DFT results

1T-NiTe2 [P-3m1] / vdW-DF-cx / volume of the unit cell (Z = 1): 66.27 Å³
Sn3O4 [P21/c] / rVV10 / unit cell volume: 241.1 Å³ / number of atoms in the cell: 14
SnMoS4 [P-6m2] / vdW-DF-C09 / unit cell volume: 116.4 Å³ / number of formula units Z: 1
Nb3AsCl6 [P-6] / r2SCAN+rVV10 / unit cell volume (10 atoms): 254.3 Å³